Calculated properties

[r²SCAN] KCd2P3O10 (P21/m): m_e* (DOS) = 0.49 mₑ, effective density of states for electrons at T = 300 K = 8.5e+18 cm⁻³, energy offset of the second conduction band from the first = 0.80 eV, effective mass of a hole (m*_h) = 8.9 mₑ, density of states effective mass of holes = 12 mₑ, VB effective density of states at 300 K = 1.1e+21 cm⁻³